Computed values

Crystal & Symmetry & Method & Remark & Total magnetic moment [μB per formula unit] \\
\hline
Nb2VO7 & C2 & r2SCAN+U+rVV10 & the magnetic order is undecided & 1.0 \\
PrNiBC & #129 & DFT-r2SCAN & 4f moments left out & 0.00 \\
Fe$_{3}$CoPd$_{3}$ & #107 & DFT-PBEsol & another spin order may be lower & 10.93 \\
Ti$_{8}$CN$_{6}$ & #225 & DFT-r2SCAN & - & 0.00 \\